{"formula": "EuF3", "sg": "No. 62", "xc": "GGA-PBEsol", "ΔHf [eV per atom]": -3.7, "measured": "formation enthalpy -1619 kJ/mol"}
{"formula": "LaAlTe3", "sg": "No. 12", "xc": "r2SCAN + spin-orbit coupling", "r2SCAN+SOC band gap [eV]": 0.95}